DFT results

| Crystal | Symmetry | System | Functional | Remark | Result |
|---|---|---|---|---|---|
| VO$_{2}$ (vanadium oxide) | Cc | - | r2SCAN+U | - | electron effective mass m* 2.00 m₀ |
| Ga2GeSe | I-42d | Ge on Se's site, in the growth that favours it most | r2SCAN with HSE06 band edges | further charges may be stable | formation energy with the Fermi level at midgap 0.88 eV |